Calculations on cubic BaSrHf2O6 (110) in Fm-3m with the study of adsorption in HSE06+D4 (starting from r2SCAN's structures) yield an energy change on fluorine adsorption using the HSE06 hybrid functional with Grimme's D4 dispersion of -0.036 eV.